First-principles data

Cd2HgSe3 in Imm2
functional: SevenNet-0 (machine-learned potential)
conventional cell volume: 363.7 Å³
number of atoms in the cell: 12

Cl7Na5Tl2 in Cmmm
functional: r2SCAN+rVV10
conventional cell volume: 684.3 Å³
number of atoms in the cell: 28

Au2Al3Zn in Pn-3m
functional: HSE12s
conventional cell volume: 220.0 Å³
number of atoms in the cell: 12

PbSe in R-3
functional: r2SCAN+rVV10
conventional cell volume (hexagonal axes, 36 atoms): 1131 Å³